At the r2SCAN+rVV10 level, FrRbVSe3 [C2/m, monoclinic] shows a hole effective mass along b of 2.6 m_e and a mh* (4° from c) of 37 m_e.

According to DFT (r2SCAN), Y2Pd5Au [Pbam, orthorhombic] has an Y 4d partial density of states at the Fermi level per eV per Y atom of 0.24, a Pd 4d partial density of states at the Fermi level per eV per Pd atom of 0.037 and an Au 5d partial density of states at the Fermi level per eV per Au atom of 0.015.

At the r2SCAN+rVV10 level, Ga6SnTe10 [C2] shows an occupation n_5s per Te atom of 1.7, a normalized first moment of the occupied Te 5s projected density of states about the VBM of -11.02 eV, an occupation n_5p per Te atom of 4.2 and a normalized first moment of the occupied Te 5p projected density of states about the VBM of -2.65 eV.

According to DFT (r2SCAN), TiMo4Al3 [Im-3m, cubic] has a volume of 15 Å3/atom.

According to DFT (r2SCAN), Hf5ZrAl3 [P63/mcm, hexagonal] has a wavelength at the reflectance minimum of 600 nm and a reflectance at the local minimum of the reflection spectrum of 46 %.

According to HSE06 + spin-orbit coupling, p-type transport in Rb2AgPS4 [P-1, triclinic] has a maximum power factor divided by relaxation time at 300 K of 11 ×10¹⁰ W/(m K² s), a maximum power factor divided by relaxation time at 600 K of 15 ×10¹⁰ W/(m K² s) and a maximum power factor divided by relaxation time at 900 K of 16 ×10¹⁰ W/(m K² s).

According to hybrid DFT (HSE06), BaZrN2 [P4/nmm] has a net magnetization of 0.0 μ_B/atom.

According to r2SCAN+rVV10 with HSE06 band edges, H at an interstitial site (H_i) in K2Te3 [Pnma, orthorhombic] (optimal growth conditions for forming the defect) has a formation energy ΔEf with the Fermi level at the center of the bandgap of 1.71 eV.

At the hybrid DFT (HSE06) level, Si2MoWO10 [P-1] shows an E_f of -2.3 eV per atom.

According to DFT (r2SCAN), MgCdInAsSe2 [R3m, rhombohedral] has an E_f of -0.8 eV per atom.

At the hybrid DFT (HSE06) level, SrSnTeSe [Pmm2, orthorhombic] shows a computed E_gap of 0.7 eV.

According to r2SCAN+U shifted to the HSE06 gap, V(PO4)Cl [C2/c] has an index of refraction at 25° to the a-axis for a wavelength of 589 nm of 1.99, a real part of the refractive index for E ∥ b at 589 nm of 2.23 and a principal index of refraction at λ = 589 nm with vibration direction 47° from c of 2.29.